derived from our DFT code (r2SCAN) and from the RPA on formation and cohesion (on r2SCAN's orbitals) run on BaO3Ta [#194] finished: disagreement between the RPA's formation energy and the functional's = 0.03 eV per atom
derived from VASP (r2SCAN) and from the RPA on formation and cohesion (on r2SCAN's orbitals) run on NaRhTe2 [#164] finished: disagreement between the RPA's formation energy and the functional's = 0.017 eV per atom